First-principles data

compound  theory  conventional cell volume (10 atoms) [Å³]  volume per atom [Å³]
orthorhombic perovskite NbO3Rb  r²SCAN  137.9  13.79